Computed values

Within SG4, InAl₂P₂As (I4̄m2) (remark: doubtful) is found to have an average electron effective mass of 0.32 mₑ. Within r2SCAN, Na5EuNbP4 (Cc) is found to have an average electron effective mass of 0.86 mₑ. Within r2SCAN, In₂NpO₆ (P4₂/mnm) is found to have an average electron effective mass of 2.90 mₑ. Within r2SCAN+rVV10, NaSm₂US₆ (R3) is found to have an average electron effective mass of 14.00 mₑ.